First-principles data

Cs2VPbBr6 (No. 225) by revPBE (remark: other calculations of this phase find no net moment) -> total magnetic moment 3.0 μB/formula unit
MnCo4Ga3 (No. 166) by r2SCAN+rVV10 (remark: other calculations of this phase find no net moment) -> net moment 5.74 μB/formula unit
scandium tantalate (No. 12) by DFT-r2SCAN -> total magnetic moment 0.00 μB per formula unit
Li26MgBi9 (No. 193) by r2SCAN+rVV10 (remark: the magnetic order is undecided) -> net moment 0.52 μB per formula unit
cubic pyrochlore silver antimonate by DFT-r2SCAN -> total magnetic moment 0.00 μB per formula unit
Mn3V(PO4)6 (No. 146) by DFT-r2SCAN -> net magnetic moment 2.00 μB per formula unit
Ca2SnS4 (Pnma) by r2SCAN+rVV10 -> magnetic moment 0.00 μB/formula unit
La5In2Ge (I4/mcm) by DFT-r2SCAN -> magnetic moment per formula unit 1.4 μB
InAlIrO6 (No. 163) by DFT-r2SCAN -> net magnetic moment 0.00 μB/formula unit
Ti2Nb5 (No. 139) by DFT-r2SCAN -> total magnetic moment per formula unit 0.00 μB
Tl2KVF6 (No. 225) by DFT-PBE (remark: another spin order may be lower) -> magnetic moment 2.0 μB/formula unit
Rh2FeAl (P4/mmm) by HSEsol (remark: other calculations of this phase find no net moment) -> net moment per formula unit 4.52 μB
TiMnSe4 (No. 12) by vdW-DF2 -> net magnetic moment 2.82 μB per formula unit
LiAlSi4O10 (P2/c) by DFT-r2SCAN -> net magnetic moment 0.00 μB per formula unit
Fe3S (No. 82) by DFT-PBEsol -> magnetic moment per formula unit 5.52 μB
In4BiTe2 (No. 141) by r2SCAN+rVV10 -> net magnetic moment 0.00 μB/formula unit
chrome carbide (No. 63) by DFT-PBEsol -> magnetic moment per formula unit 0.00 μB
Ti2Mn3Ru (No. 194) by DFT-r2SCAN -> magnetic moment 0.00 μB per formula unit
LiLuMg2Cd4Te8 (No. 164) by r2SCAN+rVV10 -> total magnetic moment 0.00 μB per formula unit
SrLa3ZnGa5 (No. 38) by DFT-r2SCAN -> total magnetic moment 0.55 μB per formula unit
Mg5Ta4O15 (No. 143) by DFT-r2SCAN -> total magnetic moment 0.00 μB per formula unit
FrRbMnF6 (No. 216) by r2SCAN+rVV10 (remark: another spin order may be lower) -> magnetic moment 3.00 μB per formula unit
Sc3CO2 (No. 71) by r2SCAN+rVV10 -> total spin moment per formula unit 0.00 μB
TlIn2UTe4 (No. 10) by r2SCAN+rVV10 -> net magnetic moment per formula unit 0.00 μB